At the r²SCAN+D3(BJ) level, tolovkite (IrSSb) (P2₁3) shows a static dielectric constant of 18.6.
At the r²SCAN with spin–orbit coupling level, monoclinic AgBaLaS₃ (C2/m) shows a spin splitting of the valence band of 0.00 meV, a valence-band spin-splitting strength α_v of 0.00 eV Å, a conduction-band spin splitting of 0.00 meV and a spin-splitting coefficient α for conduction electrons of 0.00 eV Å.